1. rhombohedral Na₉Fe₄Mo₅O₂₄(PO₄) (R3m): r²SCAN+U cell volume V (hexagonal axes, Z = 3) 1846 Å³
2. Ba7Cu8PtSi16O48 (P1): DFT-HSE06 cell volume V 1114 Å³, number of formula units Z 1